Q: What does r²SCAN give for trigonal Hf2GeO6 [P-3m1, trigonal]?
A: The unit cell volume (9 atoms) is 91.90 Å³ and the volume per atom is 10.21 Å³.

Q: What does r²SCAN give for trigonal Cu3Cs7As2 [P-3m1, trigonal]?
A: The unit cell volume is 758.8 Å³, the number of formula units Z is 1 and the volume per atom is 63.23 Å³.

Task: estimate the r²SCAN result for NaClF [I4/mmm].
Answer: unit cell volume (12 atoms) 205.2 Å³

Task: estimate the GGA-PBEsol result for Rb2TeAt6 [I4/m].
Answer: unit cell volume 799.3 Å³, number of atoms in the cell 18 and volume per atom 44.41 Å³